DFT results

Within DFT-r2SCAN, Ga4 Ir4 Sr3 in I-43m, cubic is found to have a closest Ir–Ga contact distance of 2.42 Å and a closest Sr–Ga contact distance of 3.18 Å.
Au1 Fe1 V1 in I4mm, tetragonal was studied in r²SCAN + SOC, where its magneto-crystalline anisotropy energy density K_MCA equals -5.87 MJ/m³, its MCA energy equals -0.80 meV per magnetic atom and its spin magnetization equals 0.19 T.
MgZrPdAu in F-43m was studied in DFT-r2SCAN, where its Zr-4d N(EF) per eV per Zr atom equals 1.34, its Pd-4d N(EF) per eV per Pd atom equals 0.27 and its Au-5d N(EF) per eV per Au atom equals 0.13.
Al1 Hf1 Ir2 in P4/mmm, tetragonal was studied in DFT-r2SCAN, where its cell volume per atom equals 15.6 Å^3/atom.
Within r²SCAN+rVV10, S2 Tl1 Tm1 in R-3m, rhombohedral is found to have an effective mass of electrons of 0.86 m₀.
Na2 Rb1 Se4 Ta1 in I-42m, tetragonal was studied in r²SCAN+rVV10, where its effective mass of electrons equals 1.20 m₀.
Cs1 Mo1 Nb1 O6 in P3, trigonal was studied in DFT-r2SCAN, where its oxygen 2p occupation number per atom equals 4.8 and its centroid of the occupied O 2p PDOS (E_VBM = 0) equals -1.91 eV.
Within r²SCAN + SOC, electrons in BiInO3 in Pcca is found to have an absolute Seebeck coefficient S(T = 300 K) at doping level N = 1e+18 cm⁻³ of -357 μV/K, an absolute Seebeck coefficient S(T = 300 K) at doping level N = 1e+19 cm⁻³ of -172 μV/K and an absolute Seebeck coefficient S(T = 300 K) at doping level N = 1e+20 cm⁻³ of -49 μV/K.
a LaOCl/MoSi2N4 heterobilayer was studied in r²SCAN+rVV10 with HSE06 band edges (remark: this method failed a lab check: barrier for holes), where its band offset VBM(MoSi2N4) − VBM(LaOCl) equals 2.11 eV.
Ge1 Ni1 O3 in Cmcm, orthorhombic was studied in DFT-r2SCAN, where its magnetic moment per atom equals 0.40 μB per atom.
Within r²SCAN+rVV10, Bi2 La1 in Cmce, orthorhombic is found to have a calculated bandgap of 0.00 eV.
Within SevenNet-0+D3(BJ) (machine-learned potential), ordered Mg0.25Cd0.25Zn0.5Te in Cm, monoclinic is found to have an enthalpy of formation of -0.49 eV atom⁻¹.
In2 N1 Sr6 in Fm-3m, cubic was studied in DFT-r2SCAN, where its plasma energy ħω_p equals 2.72 eV, its rms electron group velocity at EF equals 4.21 ×10⁵ m/s, its λ × ρ0 equals 30.8 ×10⁻¹⁶ Ω m² and its current spin polarization equals -45 %.
TiNb5C6 in C2/m was studied in DFT-r2SCAN, where its Ti-3d N(EF) per eV per Ti atom equals 0.51, its Nb-4d N(EF) per eV per Nb atom equals 0.50 and its C-2p N(EF) per eV per C atom equals 0.16.
Within DFT-r2SCAN, Cr1 O4 W1 in Cmmm, orthorhombic is found to have a volumetric mass density of 7.92 g/cc, a formation energy with respect to competing phases of 42 meV atom⁻¹ and an E_coh of 6.11 eV atom⁻¹.
Within DFT-PBEsol, MgSnN2 in Cm is found to have a frequency of the lowest Γ-point optical mode (negative values denote imaginary frequencies) of 101.2 cm⁻¹.
Within DFT-r2SCAN, the (110) surface of BaPd2O4 in I41/a is found to have a surface energy σ of 1.06 J m⁻².
La2Co2Si2I in I4/mmm was studied in DFT-r2SCAN, where its cell volume per atom equals 22.6 Å^3/atom.
Rh2TiGa in Fm-3m was studied in DFT-r2SCAN, where its intensity reflection coefficient at 450 nm equals 47 %, its intensity reflection coefficient at 550 nm equals 47 %, its intensity reflection coefficient at 633 nm equals 48 % and its intensity reflection coefficient at 650 nm equals 47 %.
Co1 Fe2 Pt6 in Fmmm, orthorhombic was studied in DFT-r2SCAN, where its local magnetic moment on Fe equals 3.43 Bohr magnetons and its local magnetic moment on Co equals 2.19 Bohr magnetons.
Within r²SCAN+U, Ca3 Cr2 O7 in I4/mmm, tetragonal is found to have a density of states effective mass for electrons of 22 m₀, a CB effective density of states at 300 K of 2.6e+21 cm^-3, an energy offset of the next same-spin conduction band of 0.00 eV, a hole eff. mass of 2.4 m₀, a hole DOS mass mdh of 3.8 m₀ and a NV (300 K) of 1.8e+20 cm^-3.
Within DFT-r2SCAN, Co2 Hf3 in C2/m, monoclinic is found to have a mean Bader atomic volume of hafnium of 16.5 Å3 and a mean Bader atomic volume of cobalt of 18.3 Å3.
Ge3 Mn1 Ni12 in P4/mmm, tetragonal was studied in DFT-r2SCAN, where its N(EF) equals 0.61 per eV per atom.
Ga1 Tc1 Ti2 in P4/mmm, tetragonal was studied in DFT-r2SCAN, where its Im ε_inter at ħω = 3 eV equals 30 and its Im ε_inter at ħω = 5 eV equals 12.